First-principles data

Sn$_{5}$AuP$_{4}$ in I4/mmm by GGA-PBEsol -> unit-cell volume 426.0 Å³, number of formula units Z 2, volume per atom 21.30 Å³
AlInP$_{2}$ in I$\bar{4}$2d by HSE -> volume of the unit cell 365.4 Å³, number of formula units Z 4, volume per atom 22.84 Å³
SrEuMgH6 in P3m1 by r²SCAN+rVV10 -> cell volume V (Z = 1) 104.2 Å³
Mo2TaNbO8 in Cmm2 by CHGNet 0.3.0 (machine-learned potential) (remark: doubtful: it relaxed to a cell whose proportions differ from the given one's by over 8%) -> unit cell volume 299.8 Å³, number of formula units Z 2
B8 BaO by r²SCAN+rVV10 -> cell volume (Z = 2) 80.91 Å³
NbMnO$_{4}$ in P2/c by CHGNet 0.3.0 (machine-learned potential) (remark: not the ground state) -> volume of the conventional unit cell 137.6 Å³, number of atoms in the cell 12
VO$_{2}$H$_{2}$ in P$\bar{3}$m1 by r²SCAN+rVV10 -> volume of the unit cell (Z = 1) 40.20 Å³, volume per atom 8.040 Å³
CsKAgSb in Ama2 by PET-OMat-S (machine-learned potential) -> conventional cell volume (Z = 4) 641.5 Å³
B2Nb2S7O in Cm by GGA-PBEsol -> volume of the unit cell (Z = 2) 388.6 Å³
InCu2Bi in Pmmn by GGA-PBEsol -> unit cell volume 155.3 Å³, number of atoms in the cell 8, volume per atom 19.41 Å³
Cr$_{4}$GeS$_{8}$ in F$\bar{4}$3m by r²SCAN -> unit-cell volume (Z = 4) 960.4 Å³
CuSrSi in P6$_{3}$/mmc by r²SCAN+D3(BJ)-ATM -> volume of the conventional unit cell 133.9 Å³, number of formula units Z 2
InPd in Pm$\bar{3}$m by GGA-PBE -> unit-cell volume (Z = 1) 35.92 Å³
BiAlLa$_{6}$ in P4/mmm by r²SCAN -> unit cell volume (8 atoms) 255.0 Å³
InPd$_{7}$ in I4/mmm by GGA-PBEsol -> cell volume (Z = 2) 241.0 Å³
InTi$_{2}$C in P6$_{3}$/mmc by GGA-PBEsol -> cell volume (Z = 2) 117.3 Å³
Cu2HgSiSe2Te2 in Fmm2 by GGA-PBEsol -> unit cell volume (Z = 4) 788.8 Å³, volume per atom 24.65 Å³
TaAs$_{2}$ in C2/m by GGA-PBEsol -> conventional cell volume 212.3 Å³, number of atoms in the cell 12
AuHf in Pm$\bar{3}$m by MACE-MPA-0 (machine-learned potential) -> unit cell volume (Z = 1) 39.47 Å³
Co$_{2}$Cr in Cm by PET-OMat-S (machine-learned potential) -> cell volume (12 atoms) 129.2 Å³, volume per atom 10.77 Å³
V$_{2}$O$_{5}$ in C2 by r²SCAN -> unit cell volume (42 atoms) 542.2 Å³
BiZnK$_{4}$As in R3m by r²SCAN -> cell volume (hexagonal axes) 852.0 Å³, number of atoms in the cell 21
beta-MoSi$_{2}$ by LDA -> cell volume V 117.8 Å³, number of formula units Z 3
Cu$_{5}$ZrP in P4/mmm by HSE -> cell volume 102.7 Å³, number of atoms in the cell 7